Simulation summary

KNaSrCaCl6 (R3) was studied in GGA-PBEsol, where its conventional cell volume (hexagonal axes) equals 867.1 Å³ and its number of atoms in the cell equals 30.
Co1 Ge1 Ir1 Si1 (P2₁) was studied in PET-OMat-S (machine-learned potential), where its conventional cell volume (8 atoms) equals 106.4 Å³ and its volume per atom equals 13.30 Å³.
H6 Na1 Rb2 Rh1 (P3̄m1) was studied in r²SCAN, where its unit cell volume equals 178.3 Å³ and its number of formula units Z equals 1.
Within SevenNet-l3i5 (machine-learned potential), ordered Al₁.₅In₀.₅O₃ (R3) is found to have a unit cell volume (hexagonal axes) of 292.0 Å³ and a number of atoms in the cell of 30.
Within r²SCAN, Co2 Fe8 Ge1 (C2/m) is found to have a volume of the conventional unit cell of 259.2 Å³ and a number of formula units Z of 2.
Ag4Au4Al (Cm) was studied in HSE12, where its unit cell volume equals 310.6 Å³ and its number of formula units Z equals 2.
Within SCAN, Br2 Cs2 K2 O1 (I4/mmm) is found to have a cell volume V (14 atoms) of 496.1 Å³ and a volume per atom of 35.44 Å³.
Within GGA-PBE, Ni7Au6Ge2 (Fd-3m) is found to have a unit cell volume (Z = 8) of 1754 Å³.
Within HSE, ZnCdAs2O7 (Cc) is found to have a unit cell volume of 572.8 Å³ and a number of atoms in the cell of 44.
Within r²SCAN, Ni3 Sn1 (Fm3̄m) is found to have a cell volume (Z = 4) of 201.6 Å³ and a volume per atom of 12.60 Å³.
Within PET-MAD-S 1.6 (machine-learned potential), ordered Ta₁.₅Nb₀.₅O₅ (Pm) is found to have a conventional cell volume of 251.4 Å³ and a number of atoms in the cell of 14.
Ba2 Cu1 Li1 O10 Sc4 Sr4 Te4 Zn1 (C222) was studied in r²SCAN, where its volume of the conventional unit cell equals 989.8 Å³ and its number of atoms in the cell equals 54.
Ca3 S1 Te2 (I4/mmm) was studied in PBEsol+D3(BJ), where its volume of the conventional unit cell (Z = 2) equals 325.4 Å³.
Within r²SCAN+rVV10, C2 Hf1 N5 Sc1 (Cmcm) is found to have a conventional cell volume (36 atoms) of 382.0 Å³ and a volume per atom of 10.61 Å³.
Within non-SCC DFTB (tight binding), rock salt SiC is found to have a cell volume of 91.11 Å³ and a number of atoms in the cell of 8.
CoVS4 (Cmmm) was studied in MACE-MPA-0 (machine-learned potential), where its cell volume V equals 192.3 Å³ and its number of formula units Z equals 2.